Simulation summary

Q: What does PBE give for Eu2CuO4 (space group I4/mmm)?
A: The volume of the conventional unit cell (Z = 2) is 185.5 Å³ and the volume per atom is 13.25 Å³.

Task: estimate the PET-MAD-S 1.6 (machine-learned potential) result for Pb3C2Ge (space group #156).
Answer: cell volume V 137.8 Å³ and number of atoms in the cell 6

Q: What does PBEsol give for BaZn2AlSn (space group I4mm)?
A: The volume of the unit cell is 232.8 Å³ and the number of formula units Z is 2.

Q: What does PBE+D3(BJ) give for lead tetrafluoride (space group #139)?
A: The unit cell volume (10 atoms) is 154.2 Å³.

Task: estimate the HSE06 result for MoTiSiGe3 (space group C2).
Answer: volume of the conventional unit cell (Z = 2) 178.8 Å³

Q: What does vdW-DF-cx give for Tl2Sb2SeS3 (space group P-1)?
A: The unit cell volume is 426.6 Å³ and the number of atoms in the cell is 16.

Task: estimate the PBEsol result for ZnReTaMg (space group #216).
Answer: volume of the conventional unit cell (Z = 4) 250.9 Å³

Q: What does PBEsol give for Ru2ZrSc (space group #123)?
A: The cell volume V is 65.60 Å³ and the number of formula units Z is 1.

Task: estimate the LDA result for ordered Ge0.5Sn0.5PbC (space group #119).
Answer: unit cell volume (12 atoms) 258.9 Å³ and volume per atom 21.58 Å³

Task: estimate the PBEsol result for BiSc2F9 (space group Cmmm).
Answer: unit cell volume (24 atoms) 444.7 Å³

Task: estimate the PBEsol result for RuFeYAsP (space group #5).
Answer: unit cell volume 153.1 Å³, number of atoms in the cell 10 and volume per atom 15.31 Å³

Q: What does r²SCAN+SOC give for ordered Al0.25In0.75Se (space group #221)?
A: The cell volume V (8 atoms) is 193.2 Å³ and the volume per atom is 24.15 Å³.

Task: estimate the r²SCAN+rVV10 result for IrSbTe (space group #198).
Answer: volume of the unit cell (Z = 4) 265.7 Å³

Q: What does r²SCAN+D3 give for B1 lanthanum antimonide?
A: The conventional cell volume is 278.0 Å³, the number of atoms in the cell is 8 and the volume per atom is 34.75 Å³.

Task: estimate the HSEsol result for Zn3Ti2Hf (space group #123).
Answer: volume of the unit cell 94.36 Å³ and number of atoms in the cell 6

Task: estimate the HSE06 result for TiAl3ZnN5 (space group #160).
Answer: volume of the unit cell (hexagonal axes) 313.5 Å³ and number of formula units Z 3